{"formula": "SrPd4Ga8", "sg": "I4/mmm, no. 139", "xc": "DFT (r2SCAN)", "volume [Å³/atom]": 17}
{"formula": "Tl5AmS4", "sg": "C2/m", "xc": "r2SCAN+rVV10", "volume [Å³/atom]": 29}
{"formula": "SrAl2O4", "sg": "P21, no. 4", "xc": "DFT (r2SCAN)", "rms displacement at 298 K (O, a) [Å]": 0.092, "rms displacement at 298 K (O, b) [Å]": 0.096, "rms displacement at 298 K (O, c) [Å]": 0.102}
{"formula": "CuGaTeSe", "sg": "Cc", "case": "Si on Ga's site", "xc": "DD-RSH-CAM", "remark": "further charges may be stable", "transition level above valence band (+1/-1) [eV]": 1.46, "transition level below conduction band (+1/-1) [eV]": 0.30}
{"formula": "ScPtGaSi", "sg": "C2/m", "xc": "DFT (r2SCAN)", "states at the Fermi level [per eV per atom]": 0.29}
{"formula": "Rb2NiCrS4", "sg": "Fddd, no. 70", "xc": "r2SCAN+rVV10", "formation energy [eV/atom]": -1.0}
{"formula": "InAlAs (In content 12.5%)/InGaP (In content 68.75%) on In0.875Al0.125P(001)", "xc": "HSE06 + spin-orbit coupling", "electron barrier from the first layer into the second [eV]": -0.325, "hole barrier from the first layer into the second [eV]": 0.00521, "calculated first layer's gap [eV]": 1.77, "calculated second layer's gap [eV]": 1.45}
{"formula": "ZrH2(112)/InTaO4(010)", "xc": "r2SCAN+rVV10", "remark": "this method failed a lab check: work of separation", "work of separation [J/m²]": 2.05}
{"formula": "HfPtS2Se2", "sg": "Cm, no. 8", "xc": "rev-vdW-DF2", "density [g/cm³]": 7.576, "mean distance to the nearest neighbour [Å]": 2.471, "lattice constant a [Å]": 12.16, "lattice constant b [Å]": 3.652, "lattice constant c [Å]": 6.010, "β of the conventional cell [°]": 101.9}
{"formula": "CaPtAs2O8", "sg": "C2/m, no. 12", "case": "+1% biaxial strain in the (001) plane", "xc": "DFT (PBEsol)", "lowest optical phonon at the zone centre (negative if imaginary) [cm⁻¹]": 67.41, "mean electronic relative permittivity": 4.316, "long-wavelength refractive index (mean over directions)": 2.078}
{"formula": "rock-salt CdS", "case": "+1% uniaxial strain along [110]", "xc": "QSGW", "calculated band gap [eV]": 1.5, "experiment": "unstrained CdS (phase not stated): band gap = 2.4 eV (direct, bulk)"}
{"formula": "amorphous Si56Mg35Ti9 oxide", "xc": "DFT (r2SCAN)", "remark": "a learned potential made the glass", "formation energy [eV/atom]": -2.933}
{"formula": "CuAl3P2Se2", "sg": "P-4m2, no. 115", "xc": "DFT (r2SCAN)", "thermal expansion at 300 K (a) [ppm/K]": 4.1, "thermal expansion at 300 K (b) [ppm/K]": 4.1, "thermal expansion at 300 K (c) [ppm/K]": 9.3}
{"formula": "ScBr2I", "sg": "C2/m, no. 12", "xc": "TASK", "calculated band gap [eV]": 3.5}
{"formula": "C3H7Br2NO2Pb", "sg": "P21/c, no. 14", "xc": "hybrid DFT (HSE06)", "calculated least direct gap [eV]": 3.22, "calculated band gap with spin-orbit coupling [eV]": 2.65, "calculated least direct gap with spin-orbit coupling [eV]": 2.65}
{"formula": "Na2B2O4(OH)4·6H2O", "sg": "P-1, no. 2", "case": "mobile holes (h⁺)", "xc": "HSE06 + spin-orbit coupling", "remark": "The holes are so heavy that they may hop rather than move in bands, which the calculation assumes", "Seebeck coefficient at 300 K (doping 1e+18 per cm³) [μV/K]": 758, "Seebeck coefficient at 300 K (doping 1e+19 per cm³) [μV/K]": 559, "Seebeck coefficient at 300 K (doping 1e+20 per cm³) [μV/K]": 360, "Seebeck coefficient at 300 K (doping 1e+21 per cm³) [μV/K]": 156}